Formula, Space group, Case, Method, Remark, Work function [eV], experimental value
orthorhombic Sc₅AsSe₄, Immm, "(0 1 1) face, terminated by half a plane of Sc over Se, Sc, Se, Sc and As", r²SCAN, -, 2.6, -
tetragonal Co₂PdSi₂, P4/mbm, "(1 0 0) face, 9.9 Å film", vdW-DF-C09, -, 4.8, -
orthorhombic CaAg₂Sn, Pmmn, "(0 0 1) face, 10.6 Å film", LDA, -, 3.6, -
tetragonal AcIr₂In₂, I4/mmm, (1 0 1) face, r2SCAN+rVV10, -, 3.2, -
orthorhombic ZrPdAl₂, Cmcm, (1 1 2) face, r²SCAN, -, 4.4, -
Zr2NbSe6, C2/m, "sheet, 1 layer", HSE06+D3(BJ), doubtful, 5.2, -
rhombohedral MgY₃N, R3̄c, "(101̄0) face, 3.9 Å film", GGA-PBEsol, -, 2.9, -
orthorhombic Y₂CrC₂, Pnma, (0 1 1) face, r²SCAN, -, 2.3, -
trigonal HfTi₂C₂N, P3m1, "(112̄0) face, 9.3 Å film", HSE, -, 3.4, -
tetragonal iron trialuminide (FeAl₃), P4₂/mnm, "(1 1 1) face, no spin", r²SCAN, -, 4.2, -
orthorhombic Ni₅Pt₃, Cmmm, "(1 1 0) face, terminated by NiPt over NiPt and NiPt", r²SCAN, -, 4.8, -
La2YNi, P4mm, "(110) surface, 4.9 Å film", SOGGA, -, 2.7, -
Sr₂Pd₂Bi₃, -, "thin film exposing the (100) face, about 11 Å thick (on the ordered crystal's own axes), with Sb for the outermost Bi", HSE, -, 3.1, -
tetragonal LaNiRhSbP, P4/nmm, "(1 0 0) face, terminated by LaNiRhSbP over LaNiRhSbP", r²SCAN, -, 4.0, -
tetragonal Mg₅La₂Sc, I4/mmm, "(1 0 0) face, 7.5 Å film", GGA-PBEsol, doubtful: the cell's symmetry or starting geometry may have kept it from a lower structure, 3.4, -
Rh6Zn5Si, Immm, "(011) surface, ending in Rh over Zn", r²SCAN, -, 4.4, -
Mo5B3, I4/mcm, (102) surface, r²SCAN, -, 4.4, -
orthorhombic Ti₃Ta₂B₆, Cmmm, (1 0 1) face, r²SCAN, -, 4.3, -
rhombohedral MnFe₃Si₄, R3, "(101̄1) face, terminated by MnSi over FeSi", r²SCAN, -, 4.2, -
orthorhombic KInSe, Cmcm, "(1 0 0) face, 12.1 Å film", r²SCAN, doubtful, 3.0, -
Mg4AgZn, I422, (332) surface, r²SCAN, -, 3.8, -
triclinic Ba₉Nb₁₀O₃₀, P1̄, "(1 0 0) face, terminated by half a plane of O over Ba₂Nb₂O₂, 4 O, Ba₂Nb₂O₂, 4 O, Ba₂Nb₂O₂, 4 O and Ba₂Nb₂O₂", r²SCAN, -, 2.6, -
MgAu2AgAl2, P-3m1, "(11-20) surface, 9.0 Å film", HSE, -, 4.6, -
orthorhombic hafnium diphosphide (HfP₂), Pnma, "(0 0 1) face, terminated by P over P", r²SCAN, -, 5.5, -
TiRuAgAl, I-4m2, "(100) surface, 5.6 Å film", r2SCAN+rVV10, -, 4.5, -
cubic Nb₂Co₂₁B₆, Fm3̄m, "(1 0 0) face, terminated by 4 Co over 4 Co and B", r²SCAN, -, 4.7, -
θ-dinickel silicide, -, "(101̄2) face, no spin", GGA-PBEsol, -, 5.0, Ni2Si (Pnma): work function = 4.94 eV
orthorhombic BiAsSe, Pnma, "(1 0 1) face, terminated by Se over Bi", r2SCAN+rVV10, -, 4.6, -
tetragonal Pd₅SbAs, P4/mmm, "(1 0 0) face, terminated by Pd₂Sb over Pd₃As", r²SCAN, -, 4.4, -
cubic HfOs₃B, Pm3̄m, (1 1 1) face, GGA-PBEsol, -, 5.3, -
monoclinic Ti₃ON, C2/m, (1 1 1̄) face, r²SCAN, -, 3.5, -
tetragonal Mn₁₁Pd₂₁, P4/mmm, "(0 0 1) face, terminated by Mn₅Pd₃ over 4 Pd", r²SCAN, -, 4.3, -